Calculations on S2 Sn1 [I-42d] with HSE06 yield a hole mass (harmonic mean over directions) of 0.764 m_e.